DFT results

[PBEsol] MoRu8 [I4/mmm]: unit cell volume = 244.7 Å³, number of atoms in the cell = 18
[r2SCAN+U] Gd2Mn2O7 [Imma]: unit cell volume = 499.4 Å³, number of atoms in the cell = 44
[PBE] orthorhombic ZnSiN2: unit cell volume = 168.8 Å³, number of formula units Z = 4
[r2SCAN] RbLiH2Br2Cl2 [C2]: unit cell volume = 404.3 Å³, number of atoms in the cell = 16
[SevenNet-l3i5 (machine-learned potential)] Ta3Nb2Rh [P4/mmm]: unit cell volume (6 atoms) = 105.6 Å³, volume per atom = 17.60 Å³
[PBEsol] SrPdGa [P-62m]: unit cell volume = 193.4 Å³, number of atoms in the cell = 9
[PET-OMat-S (machine-learned potential)] Na2Sb2S3Te [Cm]: unit cell volume = 425.9 Å³, number of formula units Z = 2
[vdW-DF3-opt1] Kr [P63/mmc]: unit cell volume (2 atoms) = 84.57 Å³, volume per atom = 42.29 Å³
[PBE] NaLiTaNbO6 [R3]: unit cell volume (hexagonal axes) = 350.5 Å³, number of formula units Z = 3
[MACE-MPA-0 (machine-learned potential)] Co3Pt6NiPd2 [P-1]: unit cell volume (12 atoms) = 172.2 Å³, volume per atom = 14.35 Å³
[r2SCAN] K3NaCe2O6 [C2/m]: unit cell volume = 400.3 Å³, number of atoms in the cell = 24
[RPBE] CdS [P63mc]: unit cell volume = 217.2 Å³, number of formula units Z = 4
[r2SCAN] NaCaLaF6 [P3]: unit cell volume (Z = 1) = 119.3 Å³
[SCAN+rVV10] TiSnPtSe6 [P312]: unit cell volume (9 atoms) = 217.3 Å³, volume per atom = 24.15 Å³
[r2SCAN+rVV10] AgHg2GaTe4 [I-42m]: unit cell volume = 520.0 Å³, number of atoms in the cell = 16
[r2SCAN] α-Ga2O3 [R-3c]: unit cell volume (hexagonal axes, Z = 6) = 289.2 Å³
[PET-OMat-S (machine-learned potential)] UFeGa5 [I4/mmm]: unit cell volume = 487.6 Å³, number of atoms in the cell = 28, volume per atom = 17.41 Å³
[LDA] ZnGeO3 [Amm2]: unit cell volume = 137.2 Å³, number of formula units Z = 2
[PBE] MnBe2 [Fd-3m]: unit cell volume (Z = 8) = 205.4 Å³
[HSE06+D3] CFN [Imm2] (remark: doubtful): unit cell volume = 102.4 Å³, number of formula units Z = 2, volume per atom = 17.06 Å³
[r2SCAN] RhInCu2 [Pmm2]: unit cell volume (Z = 2) = 115.6 Å³
[rigid-ion Morse (force field)] BaSrZr2O6 [Imm2]: unit cell volume (20 atoms) = 290.5 Å³, volume per atom = 14.53 Å³
[PET-MAD-S 1.6 (machine-learned potential)] ScMoC2 [P63/mmc]: unit cell volume = 88.51 Å³, number of formula units Z = 2
[OFR2] face-centered cubic Sr: unit cell volume = 217.0 Å³, number of atoms in the cell = 4